When Cd2 S5 Se1 Zn4 (P1) is calculated with r²SCAN, the volume of the conventional unit cell is 262.3 Å³ and the number of atoms in the cell is 12. When Pt1 Rh1 W1 (I4mm) is calculated with r²SCAN, the unit-cell volume (6 atoms) is 89.28 Å³. When Be1 Ni8 Si4 Th1 (I4/mcm) is calculated with r²SCAN, the unit-cell volume is 670.3 Å³ and the number of formula units Z is 4. We ran GGA-PBEsol on Ag1 Br2 Rb1 (P4/mmm) and found that its cell volume is 122.9 Å³ and its number of atoms in the cell is 4.